Computed values

Q: What does DFT-r2SCAN give for Na3Al2O4F (R-3m)?
A: The net moment is 0.00 μB/formula unit.

Task: estimate the r²SCAN+rVV10 result for orthorhombic MgBe3Se4 (Pmn2_1).
Answer: net moment 0.00 μB/formula unit

Q: What does BEEF-vdW give for gamma′-trinickel aluminide?
A: The net moment is 0.72 μB/formula unit.

Q: What does optB86b-vdW give for PdCo2NiGe2 (P3m1)?
A: The net moment is 0.30 μB/formula unit.

Task: estimate the DFT-r2SCAN result for tetragonal zirconium molybdate (P4/nnc).
Answer: net moment 0.00 μB/formula unit

Task: estimate the DFT-PBE result for TiMoB2 (Amm2).
Answer: net moment 0.00 μB/formula unit

Q: What does DFT-r2SCAN give for monoclinic W10Ge10Si9 (C2/m)?
A: The net moment is 0.00 μB/formula unit.

Q: What does r²SCANh give for orthorhombic BaCdGa4O8 (Imm2)?
A: The net moment is 0.00 μB/formula unit.

Task: estimate the DFT-PBE result for hexagonal YNi (P6_3/mmc).
Answer: net moment 0.00 μB/formula unit

Q: What does DFT-PBEsol give for tetragonal FePt2Ni (P4/mmm)?
A: The net moment is 4.69 μB/formula unit.

Q: What does DFT-HSE06 give for orthorhombic RaSrTa2O7 (Immm)?
A: The net moment is 0.00 μB/formula unit.

Q: What does DFT-r2SCAN give for triclinic Tl3MnFeTe4 (P1)?
A: The net moment is 0.00 μB/formula unit.

Q: What does DFT-PBE give for tetragonal ZnFeO2 (P4/mmm) (remark: another spin order may be lower)?
A: The net moment is 4.02 μB/formula unit.

Task: estimate the DFT-PBEsol result for rhombohedral LaYSeS (R3m).
Answer: net moment 0.00 μB/formula unit

Q: What does DFT-PBE give for cubic RuFe (Pm-3m) (remark: other calculations of this phase find no net moment)?
A: The net moment is 2.97 μB/formula unit.

Q: What does DFT-r2SCAN give for GaRuO4 (Cmmm)?
A: The net moment is 0.00 μB/formula unit.

Task: estimate the DFT-r2SCAN result for ferroelectric RbH2AsO4.
Answer: net moment 0.00 μB/formula unit

Task: estimate the DFT-r2SCAN result for Ce2NiN3 (Immm).
Answer: net moment 0.00 μB/formula unit

Task: estimate the r²SCAN+rVV10 result for rhombohedral CsGdSe2 (R-3m).
Answer: net moment 0.00 μB/formula unit

Task: estimate the DFT-r2SCAN result for orthorhombic SrMg4Ni (Pmma).
Answer: net moment 0.00 μB/formula unit

Task: estimate the DFT-HSE06 result for TlZnScSe3 (P63mc).
Answer: net moment 0.00 μB/formula unit

Q: What does DFT (LDA) give for cubic ThHf7C8 (Fm-3m)?
A: The net moment is 0.00 μB/formula unit.

Q: What does r²SCAN+rVV10 give for monoclinic YMoI4Br2 (C2) (remark: the magnetic order is undecided)?
A: The net moment is 3.00 μB/formula unit.

Q: What does DFT-r2SCAN give for orthorhombic Mg3BeTe4 (Pmn2_1)?
A: The net moment is 0.00 μB/formula unit.

Task: estimate the DFT-r2SCAN result for La2Rh4As3P (P-4m2).
Answer: net moment 0.00 μB/formula unit

Task: estimate the AM05 result for tetragonal CrAuPd6 (P4/mmm) (remark: not the ground state).
Answer: net moment 2.52 μB/formula unit

Task: estimate the r²SCAN+rVV10 result for rhombohedral Bi11Te10Se4Cl6 (R-3m).
Answer: net moment 0.00 μB/formula unit

Q: What does rev-vdW-DF2 give for trigonal InSiSe3 (P-31m)?
A: The net moment is 0.00 μB/formula unit.

Q: What does DFT-HSE06 give for hexagonal NaBa3Ru2O9 (P6_3/mmc) (remark: not the ground state)?
A: The net moment is 5.00 μB/formula unit.

Task: estimate the DFT-r2SCAN result for rhombohedral Li2TcCl6 (R-3).
Answer: net moment 0.00 μB/formula unit

Q: What does DFT-r2SCAN give for triclinic Ba2CaY2C3 (P-1)?
A: The net moment is 0.00 μB/formula unit.

Task: estimate the DFT-r2SCAN result for tetragonal FeCo2Ni (P4mm) (remark: another spin order may be lower).
Answer: net moment 7.11 μB/formula unit